Simulation summary

According to r²SCAN, a self-trapped electron in Cu3PS4 (space group Pmn21) (remark: the carrier may be free) has a stabilisation energy of the self-trapped state of 0.14 eV, an energy level below the conduction band minimum of 0.58 eV and a structural distortion energy ΔE_dist of 0.44 eV.

According to r2SCAN+rVV10, a self-trapped electron in C12H12Br2CdN2O2 (space group P-1) (remark: the carrier may be free) has a stabilisation energy of the self-trapped state of 0.19 eV, an energy level below the conduction band minimum of 0.58 eV and a structural distortion energy ΔE_dist of 0.39 eV.

According to r²SCAN, a self-trapped electron polaron in Sr2MgWO6 (space group #87) has a stabilisation energy of the self-trapped state of 0.40 eV, an energy level below the conduction band minimum of 1.39 eV and a structural distortion energy ΔE_dist of 0.99 eV.

At the r2SCAN+rVV10 level, a self-trapped electron in Ca2MgAs2 (space group Cmc21) (remark: no self-trapped carrier was found) shows a stabilisation energy of the self-trapped state of 0.00 eV.

According to r2SCAN+rVV10, a small hole polaron in PbSe2 (space group #205) (remark: no self-trapped carrier was found) has a stabilisation energy of the self-trapped state of 0.00 eV.

At the r²SCAN level, a self-trapped electron in Tm3B5O12 (space group Pmna) shows a stabilisation energy of the self-trapped state of 0.36 eV, an energy level below the conduction band minimum of 1.27 eV and a structural distortion energy ΔE_dist of 0.91 eV.

At the r²SCAN level, a self-trapped electron in TmAcWO6 (space group P312) shows a stabilisation energy of the self-trapped state of 0.66 eV, an energy level below the conduction band minimum of 1.69 eV and a structural distortion energy ΔE_dist of 1.03 eV.

According to r²SCAN, a small hole polaron in chalcopyrite CuGaSe2 (space group #122) (remark: no self-trapped carrier was found) has a stabilisation energy of the self-trapped state of 0.00 eV.

At the r²SCAN level, a small hole polaron in KSnO(PO4) (space group #33) shows a stabilisation energy of the self-trapped state of 1.09 eV, a trap level above the valence band edge of 2.51 eV, a structural distortion energy ΔE_dist of 1.42 eV and a hopping barrier of 0.47 eV.

According to r²SCAN, a small hole polaron in tetragonal SrTiO3 (space group #140) (remark: By its imaginary polar vibration the perfect crystal would distort at 0 K, and these numbers are for the undistorted form) has a stabilisation energy of the self-trapped state of 0.17 eV, a trap level above the valence band edge of 0.93 eV and a structural distortion energy ΔE_dist of 0.76 eV.

According to r²SCAN, a self-trapped electron polaron in TiAs2O7 (space group #15) has a stabilisation energy of the self-trapped state of 0.45 eV, an energy level below the conduction band minimum of 1.19 eV, a structural distortion energy ΔE_dist of 0.74 eV and a hopping barrier of 0.20 eV.

According to r2SCAN+rVV10, a small hole polaron in chalcopyrite CdSnP2 (remark: no self-trapped carrier was found) has a stabilisation energy of the self-trapped state of 0.00 eV.

At the r2SCAN+rVV10 level, a small hole polaron in W3Te2Se4 (space group #187) (remark: no self-trapped carrier was found) shows a stabilisation energy of the self-trapped state of 0.00 eV.

At the r2SCAN+rVV10 level, a self-trapped hole in Cs2Ba3Cu2Sb2S10 (space group C2/m) shows a stabilisation energy of the self-trapped state of 0.16 eV, a trap level above the valence band edge of 0.44 eV and a structural distortion energy ΔE_dist of 0.28 eV.

According to r2SCAN+rVV10, a self-trapped electron polaron in BiScS3 (space group #11) (remark: no self-trapped carrier was found) has a stabilisation energy of the self-trapped state of 0.00 eV.

According to r²SCAN, a self-trapped electron in AgCuGa2Se4 (space group I-4) (remark: no self-trapped carrier was found) has a stabilisation energy of the self-trapped state of 0.00 eV.

At the r²SCAN level, a self-trapped electron polaron in Sr2Pt(OH)8 (space group #14) shows a stabilisation energy of the self-trapped state of 1.43 eV, an energy level below the conduction band minimum of 2.97 eV and a structural distortion energy ΔE_dist of 1.54 eV.

According to r²SCAN, a small hole polaron in WN2 (space group #227) (remark: no self-trapped carrier was found) has a stabilisation energy of the self-trapped state of 0.00 eV.

According to r²SCAN, a small hole polaron in Na2Te2O5 (space group #15) has a stabilisation energy of the self-trapped state of 0.44 eV, a trap level above the valence band edge of 1.41 eV and a structural distortion energy ΔE_dist of 0.97 eV.

According to r²SCAN, a self-trapped electron polaron in CdSiP2 chalcopyrite (remark: no self-trapped carrier was found) has a stabilisation energy of the self-trapped state of 0.00 eV.

At the r2SCAN+rVV10 level, a small hole polaron in ordered Hg0.25Cd0.75Te (space group #215) (remark: no self-trapped carrier was found) shows a stabilisation energy of the self-trapped state of 0.00 eV.

At the r²SCAN level, a self-trapped electron polaron in ordered CaHf0.5Zr0.5O3 (space group #14) shows a stabilisation energy of the self-trapped state of 0.20 eV, an energy level below the conduction band minimum of 1.02 eV and a structural distortion energy ΔE_dist of 0.82 eV.

At the r²SCAN level, a small hole polaron in Sr4RhTaO8 (space group #65) shows a stabilisation energy of the self-trapped state of 0.44 eV, a trap level above the valence band edge of 1.13 eV, a structural distortion energy ΔE_dist of 0.69 eV and a hopping barrier of 0.23 eV.

According to r²SCAN, a self-trapped electron polaron in Cd2ZnS3 (space group #44) (remark: no self-trapped carrier was found) has a stabilisation energy of the self-trapped state of 0.00 eV.

At the r2SCAN+rVV10 level, a small hole polaron in HgCd2S3 (space group #9) (remark: no self-trapped carrier was found) shows a stabilisation energy of the self-trapped state of 0.00 eV.

At the r2SCAN+rVV10 level, a small hole polaron in Sn(IO3)4 (space group #2) shows a stabilisation energy of the self-trapped state of 0.45 eV, a trap level above the valence band edge of 1.68 eV and a structural distortion energy ΔE_dist of 1.23 eV.

According to r²SCAN, a small hole polaron in erbium pyrogermanate (Er2Ge2O7) has a stabilisation energy of the self-trapped state of 0.91 eV, a trap level above the valence band edge of 2.18 eV, a structural distortion energy ΔE_dist of 1.27 eV and a hopping barrier of 0.11 eV.